First-principles data

With r2SCAN with HSE06 band edges, we obtain for a Ta vacancy (V_Ta) in LaTa₃O₉ (C2/m) (Wyck. 4i, x/a = 0.42, y/b = 0, z/c = 0.26) (remark: further charges may be stable) a number of unpaired electrons per defect of charge +3 of 0.00, a number of unpaired electrons per defect of charge +2 of 1, a number of unpaired electrons per defect of charge -1 of 2 and a number of unpaired electrons per defect of charge -5 of 0.00.

Calculations on Li/AlGaN₂(101̄0) with r2SCAN with HSE06 band edges (remark: this method failed its lab check) yield an n-type SBH of 1.89 eV and a p-type SBH of 2.29 eV.